Simulation summary

K2SiP2 (space group Ibam)
functional: r2SCAN+rVV10
electric field gradient Vzz at K: 1.99 ×10²¹ V/m²
η of the EFG at K: 0.81
size of the K NMR quadrupolar coupling CQ: 2.89 MHz
maximum potassium nuclear quadrupole resonance (NQR) frequency: 1.60 MHz
electric field gradient Vzz at Si: 0.38 ×10²¹ V/m²
η of the EFG at Si: 0.74

Gd6AcSc7O14 (space group R-3)
functional: r²SCAN
volume: 17.9 Å³/atom

Ba2AgGa4Sn3 (space group P-4m2)
functional: r²SCAN
mean Bader effective charge QB of Ba: 1.27 e
mean Bader effective charge QB of Ag: -0.50 e
mean Bader effective charge QB of Ga: -0.21 e
mean Bader effective charge QB of Sn: -0.41 e

rubidium iron molybdate (space group P-3m1)
functional: r2SCAN+U
electric field gradient Vzz at Mo: 1.93 ×10²¹ V/m²
η of the EFG at Mo: 0.01
size of the Mo NMR quadrupolar coupling CQ: 1.03 MHz
maximum molybdenum nuclear quadrupole resonance (NQR) frequency: 0.308 MHz

cubic potassium hexahydridosilicate
functional: GGA-PBEsol
wavenumber of the lowest-lying optical phonon at the Brillouin zone centre (negative if imaginary): 131.7 cm^-1

ordered Mg0.5Cd0.5Te (space group R3m), Cd_Mg, under the most favorable growth conditions for the defect
functional: r2SCAN+rVV10 with HSE06 band edges
formation energy at the VBM for charge state 0: -0.01 eV

Ba2InSbTe5 (space group Cmc21)
functional: r2SCAN+rVV10 shifted to the HSE06 gap
theoretical absorption threshold measured from the band-gap energy: 0.47 eV
optical absorption edge at 10 μm⁻¹ (direct transitions only): 2.16 eV
α_dir(589 nm): 7.9 per μm
ideal solar conversion efficiency of a 0.5 micron thick PV cell without phonon-assisted absorption: 19.7 %

UI2F (space group R3m)
functional: HSE
theoretical direct band gap: 2.03 eV

K2InCrBr6 (space group P21/c)
functional: r2SCAN+U+rVV10
3p orbital population per K atom (occupied states): 6.0
potassium 3p band centre (filled states only, valence band top at zero): -13.46 eV
5s orbital population per In atom (occupied states): 1.8
indium 5s band centre (filled states only, valence band top at zero): -2.87 eV
5p orbital population per In atom (occupied states): 1.0
3d orbital population per Cr atom (occupied states): 4.6

Nb2MnNi3 (space group P63/mmc)
functional: r2SCAN + SOC
m_orb(Nb) for M ∥ c: -0.004 μB

SrMg2O3 (space group Pmm2)
functional: r²SCAN
formation enthalpy: -2.83 eV atom⁻¹

Os2OBr8 (space group C2/m)
functional: r2SCAN+rVV10
mean Bader effective charge QB of Os: 1.46 e
mean Bader effective charge QB of O: -0.83 e
mean Bader effective charge QB of Br: -0.26 e

Zr2NiAl5 (space group Pbam)
functional: r²SCAN
single-crystal elastic constant C44: 94.3 GPa
single-crystal elastic constant C55: 97.3 GPa
single-crystal elastic constant C66: 71.5 GPa

lead aluminate (space group Ama2)
functional: r²SCAN
remark: signs depend on the cell's orientation
r51^el: -0.10 pm/V
r42^el: 0.31 pm/V
r13^el: -0.10 pm/V
r23^el: 0.32 pm/V
r33^el: -1.09 pm/V

MnGaMoO6 (space group P42nm)
functional: r2SCAN+U
shear modulus: 121 GPa
tensile modulus: 309 GPa
Poisson coefficient: 0.28
ρ: 5.76 g/cm³
bulk modulus: 232 GPa
AU: 1.1

Zn3FeInO6 (space group R3m)
functional: r2SCAN+U and HSE06
highest LO frequency of the IR-active modes: 659 cm^-1